DFT (r2SCAN) gives the (0001) face of V$_4$AlSnC$_2$ (P$\bar{6}$m2, hexagonal) a DFT-r2SCAN adsorption energy of atomic hydrogen of -0.98 eV, a r2SCAN-calculated adsorption energy E$_{ads}$ for CO of -2.20 eV and a r2SCAN adsorption energy of H relative to that of CO of 1.22 eV. DFT (r2SCAN) predicts that the (010) face of UCoNi (Imma, orthorhombic) has a DFT-r2SCAN adsorption energy of atomic hydrogen of -0.60 eV, a r2SCAN-calculated adsorption energy E$_{ads}$ for CO of -1.967 eV and a r2SCAN adsorption energy of H relative to that of CO of 1.36 eV. DFT (r2SCAN) gives the (10$\bar{1}$0) face of Ta$_3$Se$_4$ (P6$_3$/m, hexagonal) a DFT-r2SCAN adsorption energy of atomic hydrogen of -1.22 eV.